Computed values

[r2SCAN+rVV10] Sr3Sn4Sb in Cmc21: volume of the unit cell = 996.8 Å³, number of formula units Z = 4, volume per atom = 31.15 Å³
[r2SCAN+rVV10] Cs2Ca6Au2PbSb3 in I4mm: conventional cell volume = 920.6 Å³, number of formula units Z = 2
[DFT-PBEsol] tetragonal AlMo in P4/nmm, tetragonal: cell volume V (Z = 2) = 60.18 Å³
[DFT-r2SCAN] K2ZrSiO5 in Cmcm: volume of the conventional unit cell (36 atoms) = 500.4 Å³